Calculated properties

1. BCo (P-6m2), in the RuB lattice: optB88-vdW lowest zone-center optical phonon frequency (negative if imaginary) 302.5 cm^-1
2. AlCs2ScTe4 (C2), (001) in-plane biaxial strain of +3%: SOGGA11 (remark: doubtful: it relaxed to a cell whose proportions differ from the given one's by over 8%) lowest zone-center optical phonon frequency (negative if imaginary) 10.11 cm^-1, average ε_∞ 3.217, orientationally averaged refractive index in the long-wavelength limit 1.794
3. chalcopyrite MgP2Si, shear strain of +2.25% between the [100] and [001] directions: GGA-PBEsol lowest zone-center optical phonon frequency (negative if imaginary) 114.7 cm^-1
4. BeCd4MgSe2Te4 (C2), uniaxially strained by -1% along [010]: GGA-PBEsol lowest zone-center optical phonon frequency (negative if imaginary) 34.22 cm^-1
5. Cs2FNbO3 (I4mm), in the Rb2NbO3F lattice: GGA-PBEsol lowest zone-center optical phonon frequency (negative if imaginary) -42.95 cm^-1, average ε_∞ 4.380, orientationally averaged refractive index in the long-wavelength limit 2.093, optical birefringence (extraordinary minus ordinary) -0.268
6. Se2SnTa (P-6m2): GGA-PBEsol lowest zone-center optical phonon frequency (negative if imaginary) 29.13 cm^-1, phonon-limited basal-plane resistivity at 300 K 32.64 μΩ·cm, ρ_ph(300 K) along c 98.33 μΩ·cm, electron-phonon coupling parameter 0.624, mean free path of electrons at 300 K 6.994 nm
7. Hf3O8Ti (Immm): GGA-PBEsol lowest zone-center optical phonon frequency (negative if imaginary) 52.31 cm^-1, average ε_∞ 5.475, orientationally averaged refractive index in the long-wavelength limit 2.340
8. AuPdS4V2 (P-3m1): PET-MAD-S 1.6 (machine-learned potential) lowest zone-center optical phonon frequency (negative if imaginary) 45.80 cm^-1
9. MgPb2Se5Zn2 (I-4m2): PET-MAD-S 1.6 (machine-learned potential) lowest zone-center optical phonon frequency (negative if imaginary) -38.50 cm^-1
10. As4Se3 (R-3m), at 4.5 GPa: rVV10 lowest zone-center optical phonon frequency (negative if imaginary) 44.59 cm^-1
11. Cl6HfHg (R-3), uniaxial strain ∥ [0001]: +4.5%, transverse dimensions constant: GGA-PBEsol lowest zone-center optical phonon frequency (negative if imaginary) 42.10 cm^-1, average ε_∞ 4.535, orientationally averaged refractive index in the long-wavelength limit 2.130, optical birefringence (extraordinary minus ordinary) 0.105
12. BiO4Sb (I41/a), in the BiVO4 lattice: HSE lowest zone-center optical phonon frequency (negative if imaginary) 53.59 cm^-1
13. AlPTe2Se2 (P1): GGA-PBEsol lowest zone-center optical phonon frequency (negative if imaginary) 50.33 cm^-1
14. Ge2NiPtTi2 (R3m): MACE-MPA-0 (machine-learned potential) lowest zone-center optical phonon frequency (negative if imaginary) 91.63 cm^-1
15. Ir3Mg (Imm2), (001) in-plane biaxial strain of -1.5%: PET-OMat-S (machine-learned potential) lowest zone-center optical phonon frequency (negative if imaginary) 118.2 cm^-1
16. AuInPd2 (P4/mmm): GGA-PBEsol lowest zone-center optical phonon frequency (negative if imaginary) 108.9 cm^-1